With r²SCAN, we obtain for the Sc-Rh-Ag compound Sc3RhAg2 in Cmmm, no. 65 a colour CIELAB (L*) of 68, a colour CIELAB (a*) of 10, a colour CIELAB (b*) of 9 and a colour CIELAB (C*) of 13.

With HSE06 with spin–orbit coupling, we obtain for In0.5Al0.0625Ga0.4375As/Al0.625Ga0.375As0.5Sb0.5 on InP(001) an electron barrier from the first layer into the second of 0.961 eV, a hole barrier from the first layer into the second of -0.146 eV, a calculated first layer's gap of 0.742 eV and a calculated second layer's gap of 1.56 eV.